r2SCAN run on LiLa3HfTiO9 (P21/c, monoclinic) finished: net moment = 0.00 μB/formula unit
r2SCAN+U run on PdCrO2 (R-3m, rhombohedral) finished: total spin moment per formula unit = 0.00 μB
r2SCAN run on MgB2O4 (P21, monoclinic) finished: net moment = 0.00 μB/formula unit
MS0 run on Cr8Co (I4/mmm, tetragonal) (remark: other calculations of this phase find no net moment) finished: magnetic moment per formula unit = 2.22 μB
r2SCAN run on LiBH3 (Pa-3, cubic) finished: total spin moment = 0.00 μB per formula unit
PBEsol run on beta-Mn2V2O7 (remark: doubtful: it relaxed to a cell whose proportions differ from the given one's by over 8%) finished: total magnetic moment per formula unit = 10.00 μB
PBE run on V3HC2O2 (R-3m, rhombohedral) finished: magnetic moment per formula unit = 0.00 μB
r2SCAN+rVV10 run on PdSnTe3 (Pnma) finished: total magnetic moment = 0.00 μB/formula unit
r2SCAN run on MgAg3Al (P4/mmm, tetragonal) finished: magnetic moment = 0.00 μB per formula unit
r2SCAN run on BaTiCuAs2 (I-4m2, tetragonal) finished: magnetic moment = 0.82 μB/formula unit
PBEsol run on Rh2NbGa (I4/mmm, tetragonal) finished: magnetic moment per formula unit = 0.00 μB
r2SCAN run on CrB-type HfNi finished: net moment per formula unit = 0.00 μB
r2SCAN run on HfNbNi2 (Pm, monoclinic) finished: total spin moment = 0.00 μB per formula unit
BLYP run on C15 TaCo2 (Fd-3m) finished: magnetic moment = 0.6 μB/formula unit
optB86b-vdW run on Rb2O (P-3m1, trigonal) finished: net moment = 0.00 μB/formula unit
PBE+U run on SrAgCrF7 (C2, monoclinic) (remark: another spin order may be lower) finished: total magnetic moment = 3.0 μB per formula unit
mTASK run on CoGe2 (P-62m, hexagonal) (remark: another spin order may be lower) finished: magnetic moment = 0.95 μB per formula unit
r2SCAN run on ScMnSn (Pnma, orthorhombic) finished: total magnetic moment = 0.00 μB/formula unit
r2SCAN+rVV10 run on Rb3Sr2Al10Ge2 (I4/mmm, tetragonal) finished: total magnetic moment = 0.00 μB per formula unit
WC run on Mn2Al5Cd7 (C2) (remark: another spin order may be lower) finished: magnetic moment = 4.77 μB per formula unit
r2SCAN+rVV10 run on CuCrSe2 (R3m, rhombohedral) (remark: other calculations of this phase find no net moment) finished: net magnetic moment = 3.00 μB/formula unit
r2SCAN run on WNi9Sb2 (P4/mmm, tetragonal) finished: net magnetic moment = 1.76 μB per formula unit
r2SCAN run on ThRe2Al2B (P4/mmm, tetragonal) finished: total magnetic moment = 0.00 μB per formula unit
r2SCAN+rVV10 run on CaSn(OH)6 (R3, rhombohedral) finished: net magnetic moment = 0.00 μB per formula unit
r2SCAN+U+rVV10 run on Ba2TiOF6 (C2/m, monoclinic) finished: magnetic moment = 0.00 μB/formula unit
HSE06 run on SrCdO2 (Pmmn, orthorhombic) finished: total spin moment = 0.00 μB/formula unit
r2SCAN run on LiCaAs (Pnma, orthorhombic) finished: total magnetic moment = 0.00 μB per formula unit
r2SCAN run on BN (Pm, monoclinic) finished: net magnetic moment per f.u. = 0.00 μ_B
r2SCAN run on GdH3 (P63/mmc, hexagonal) finished: magnetic moment per formula unit = 0.00 μB
PBEsol run on Ti3Cr2Ge3 (P63/mcm, hexagonal) finished: total spin moment = 0.00 μB per formula unit
r2SCAN run on Fe3Rh3Ir2 (Pmmm, orthorhombic) finished: magnetic moment = 0.00 μB per formula unit
r2SCAN run on RuCu3Co5 (I-4m2) (remark: another spin order may be lower) finished: total spin moment = 11.18 μB per formula unit